Calculations on CdSnAs2(110) on a CuInTe2(110) substrate with r²SCAN+rVV10 yield a work of separation of 1.13 J/m², a shortest interfacial contact distance of 2.36 Å and an interface dipole Δ of 0.07 eV.

Calculations on Fm-3m LaBi(100) on C2/m HgCdO2(100) with r²SCAN+rVV10 (remark: this method failed a lab check: work of separation) yield a work of separation of 1.33 J/m².

With r²SCAN+rVV10, we obtain for Ni(100) on a NbP(001) substrate a work of separation of 4.97 J/m².

Calculations on YTaO4(010) on a TiO2(100) (P42/mnm) substrate with r²SCAN+rVV10 yield a work of separation of 0.682 J/m², a shortest interfacial contact distance of 1.98 Å and an interface dipole Δ of -0.430 eV.

With r²SCAN+rVV10, we obtain for Sb(0001)/BeO(11−20) (remark: this method failed a lab check: a work of adhesion's change between two substrates) a work of separation of 0.24 J/m², a work of adhesion (lesser of the work of separation and twice the metal surface energy) of 0.24 J/m² and an equilibrium wetting angle θeq of 102 degrees.

Calculations on NiSb(10-10) on a ScAl3N4(010) [wurtzite (11-20)] substrate with r²SCAN+rVV10 (remark: this method failed a lab check: work of separation) yield a work of separation of 0.71 J/m².

With r²SCAN+rVV10, we obtain for Co2Al9(101) on a W2C(101) substrate a work of separation of 4.24 J/m² and a shortest interfacial contact distance of 1.99 Å.

Calculations on BiOI(001) on a SiGe(110) substrate with r²SCAN+rVV10 yield a work of separation of 0.19 J/m² and a shortest interfacial contact distance of 3.54 Å.

Calculations on Rh(100) on a PbSe(100) substrate with r²SCAN+rVV10 (remark: this method failed a lab check: work of separation) yield a work of separation of 2.54 J/m².

Calculations on ZnWO4(110) on a Mg3P2O8(011) substrate, coincidence cell 2 with r²SCAN+rVV10 yield a work of separation of 0.703 J/m², a shortest interfacial contact distance of 1.97 Å and an interface dipole Δ of -0.866 eV.

Calculations on Fm-3m ZrO2(111) on P-421m BaSe3(100) with r²SCAN+rVV10 yield a work of separation of 0.72 J/m², a shortest interfacial contact distance of 2.48 Å and an interface dipole Δ of -0.43 eV.

Calculations on P-4m2 HgCdTe2(001) [zincblende (100)] on P-4m2 CdZnTe2(100) [zincblende (110)] with r²SCAN+rVV10 yield a work of separation of 0.216 J/m², a shortest interfacial contact distance of 2.85 Å and an interface dipole Δ of -0.152 eV.

With r²SCAN+rVV10, we obtain for Na(110)/TaN-ended Ta2N(11−21) a work of separation of 1.10 J/m², a work of adhesion (lesser of the work of separation and twice the metal surface energy) of 0.53 J/m², an equilibrium wetting angle θeq of 0 degrees and a vertical distance across the interface of 2.62 Å.

With r²SCAN+rVV10, we obtain for VNi3(112) on a MgGeN2(100) substrate (remark: this method failed a lab check: work of separation) a work of separation of 3.13 J/m².

With r²SCAN+rVV10, we obtain for ZrPtGe(001) on a Ba3P14(011) substrate (remark: this method failed a lab check: work of separation) a work of separation of 1.12 J/m².

Calculations on PdGe(011) on a Gd2BiO2(101) substrate with r²SCAN+rVV10 yield a work of separation of 1.19 J/m², a shortest interfacial contact distance of 1.88 Å and a contact potential difference (CPD) of 2.58 eV.